| compound | symmetry | system | theory | result |
|---|---|---|---|---|
| Ba2GaUO6 | Fm-3m | - | r²SCAN+U | mean Bader atomic volume of barium 22.1 Å3; mean Bader atomic volume of gallium 7.2 Å3; mean Bader atomic volume of uranium 14.5 Å3; mean Bader atomic volume of oxygen 13.1 Å3 |
| Ni3Bi2Te2 | - | film, in (001) orientation,, film thickness ~12 Å, plane indexed on the ordered lattice, Sb replacing the outermost Bi atoms | HISS | density of states N(E) averaged over approximately EF ± 0.2 eV 0.434 states/eV per atom |
| hexagonal Sc6GaBi2 | P-62m, no. 189 | - | DFT-r2SCAN | 6s orbital population per Bi atom (occupied states) 1.6; occupied Bi 6s band centre relative to EF -11.78 eV; 6p orbital population per Bi atom (occupied states) 4.0; occupied Bi 6p band centre relative to EF -3.38 eV |
| orthorhombic La2CuN | Cmcm, no. 63 | - | DFT-r2SCAN | ε″ (interband, 0.5 eV) 55; ε″ (interband, 0.75 eV) 45; ε″ (interband, 1 eV) 21; ε″ (interband, 1.25 eV) 14; ε″ (interband, 1.5 eV) 14; ε″ (interband, 2 eV) 8.5 |
| monoclinic Ba8RhAgAu2 | P2/m, no. 10 | - | DFT-r2SCAN | Fermi-level density of states g(EF) in the presence of SOC 0.63 per eV per atom |
| monoclinic CuCdAlS3 | Cm, no. 8 | temperature: 600 K | DFT-r2SCAN | cutoff frequency for 50% of the phonon heat transport in 100 nm grains 43 cm-1; cutoff frequency for 90% of the phonon heat transport in 100 nm grains 166 cm-1 |
| CsCl-type TiCo | - | (111)-oriented surface, a half-occupied layer of Ti termination above Co | DFT-r2SCAN | workfunction 3.35 eV |
| Zn2Ni9O13 | C2/m | - | r²SCAN+U | magnetic moment 0.02 μB per atom |